crystal & symmetry & theory & remark & magnetic moment [μB per formula unit] \\
\hline
sulvanite Cu$_3$NbS$_4$ & P-43m, #215 & r²SCAN & - & 0.00 \\
scheelite-type BaMoO$_4$ & I4$_1$/a, #88 & r²SCAN & - & 0.00 \\
HfZrN & Pmn2$_1$, #31 & r²SCAN & - & 0.00 \\
CoCu4 & C2/m & r2SCAN+SOC & another spin order may be lower & 1.79 \\
Y$_2$PdPt & Fm-3m, #225 & r²SCAN & - & 0.00 \\
Li$_3$Ni$_2$OsO$_6$ & C2/m, #12 & r²SCAN & - & 0.00 \\
Mn$_2$AlGe$_2$ & C2/m, #12 & r²SCAN & - & 0.00 \\
Ti$_4$Pd$_{20}$AgAu$_{11}$In$_4$ & P2, #3 & r²SCAN & - & 0.00 \\
Rb2PdSb2 & Cmcm & r2SCAN+rVV10 & - & 0.00 \\
LiCo$_2$O$_4$ & C2/c, #15 & r2SCAN+U & - & 0.00 \\
LaHI$_2$ & P6$_3$/mmc, #194 & r2SCAN+D4 & - & 0.00 \\
Hg$_5$In$_2$Te$_8$ & I-4m2, #119 & r2SCAN+rVV10 & - & 0.00 \\
Li$_6$NiB$_4$O$_{10}$ & P-1, #2 & PBE+U & another spin order may be lower & 2.00 \\
MgNiIn$_4$ & Cmcm, #63 & r²SCAN & - & 0.00 \\
Ba2CaMg2As2F4 & I4/mmm & r²SCAN & - & 0.00 \\
RhPt$_7$ & Fm-3m, #225 & r²SCAN & - & 3.25 \\